Compound & Symmetry & Theory & Remark & Result \\
\hline
MgCr$_{2}$N$_{3}$ & P-3m1 & HSE06 hybrid DFT & - & calculated electronic band gap 0.00 eV \\
Ta$_{2}$Ni$_{3}$S$_{8}$ & Pbam & r²SCAN+SOC & The undoped crystal's own electrons and holes change the coefficient by 10 μV/K or more up to 10¹⁹ per cm³ at 600 K and up to 10²⁰ at 900 K, and the second set's often at heavier doping and lower temperature too. Those values, of which some even have their sign reversed, hang on the gap, and on giving electrons and holes the same relaxation time. r2SCAN usually makes a gap too narrow & Seebeck coefficient S of the undoped material at 600 K -455 μV/K; Seebeck coefficient S of the undoped material at 900 K -334 μV/K \\